First-principles data

According to DFT-r2SCAN, Sc3BC3 (Cmcm, no. 63) has a Drude plasma energy ħΩ_p of 1.94 eV, an RMS Fermi velocity of 3.31 ×10⁵ m/s, a product of electrical resistivity ρ and carrier mean free path λ of 48.0 ×10⁻¹⁶ Ω m², a smallest intraband plasma frequency of 1.92 eV, a ħω_p (max) of 1.96 eV and a product of resistivity and electron mean free path along the most favourable axis of 45.2 ×10⁻¹⁶ Ω m².
At the DFT-r2SCAN level, Pd4Au5Bi (C2/m) shows a Drude plasma energy ħΩ_p of 4.29 eV, an RMS Fermi velocity of 6.65 ×10⁵ m/s, a product of electrical resistivity ρ and carrier mean free path λ of 18.7 ×10⁻¹⁶ Ω m², a smallest intraband plasma frequency of 3.98 eV, a ħω_p (max) of 4.75 eV and a product of resistivity and electron mean free path along the most favourable axis of 15.2 ×10⁻¹⁶ Ω m².
According to DFT-r2SCAN, TaWPd6 (Pmm2) has a Drude plasma energy ħΩ_p of 3.64 eV, an RMS Fermi velocity of 3.77 ×10⁵ m/s, a product of electrical resistivity ρ and carrier mean free path λ of 15.6 ×10⁻¹⁶ Ω m², a smallest intraband plasma frequency of 2.67 eV, a ħω_p (max) of 4.85 eV and a product of resistivity and electron mean free path along the most favourable axis of 8.82 ×10⁻¹⁶ Ω m².
At the DFT-r2SCAN level, Sr6AgIn5 (Cmmm) shows a Drude plasma energy ħΩ_p of 4.06 eV, an RMS Fermi velocity of 6.08 ×10⁵ m/s, a product of electrical resistivity ρ and carrier mean free path λ of 20.0 ×10⁻¹⁶ Ω m², a smallest intraband plasma frequency of 3.89 eV, a ħω_p (max) of 4.16 eV and a product of resistivity and electron mean free path along the most favourable axis of 19.5 ×10⁻¹⁶ Ω m².
At the r2SCAN+rVV10 level, Sr4YSe5 (I4/m, no. 87) shows a Drude plasma energy ħΩ_p of 2.61 eV, an RMS Fermi velocity of 5.32 ×10⁵ m/s, a product of electrical resistivity ρ and carrier mean free path λ of 40.0 ×10⁻¹⁶ Ω m², a smallest intraband plasma frequency of 2.43 eV, a ħω_p (max) of 2.92 eV and a product of resistivity and electron mean free path along the most favourable axis of 32.7 ×10⁻¹⁶ Ω m².
At the DFT-r2SCAN level, RhIr4 (R-3m, no. 166) shows a Drude plasma energy ħΩ_p of 9.71 eV, an RMS Fermi velocity of 7.32 ×10⁵ m/s, a product of electrical resistivity ρ and carrier mean free path λ of 4.00 ×10⁻¹⁶ Ω m², a smallest intraband plasma frequency of 9.11 eV, a ħω_p (max) of 10.00 eV and a product of resistivity and electron mean free path along the most favourable axis of 3.75 ×10⁻¹⁶ Ω m².
At the DFT-r2SCAN level, MgPtP (Pmc2_1, no. 26) shows a Drude plasma energy ħΩ_p of 2.60 eV, an RMS Fermi velocity of 5.16 ×10⁵ m/s, a product of electrical resistivity ρ and carrier mean free path λ of 39.8 ×10⁻¹⁶ Ω m², a smallest intraband plasma frequency of 1.64 eV, a ħω_p (max) of 3.72 eV and a product of resistivity and electron mean free path along the most favourable axis of 20.6 ×10⁻¹⁶ Ω m².
At the DFT-r2SCAN level, Y3Pt4In2 (C2/m, no. 12) shows a Drude plasma energy ħΩ_p of 3.91 eV, an RMS Fermi velocity of 4.95 ×10⁵ m/s, a product of electrical resistivity ρ and carrier mean free path λ of 17.0 ×10⁻¹⁶ Ω m², a smallest intraband plasma frequency of 2.83 eV, a ħω_p (max) of 4.87 eV and a product of resistivity and electron mean free path along the most favourable axis of 12.1 ×10⁻¹⁶ Ω m².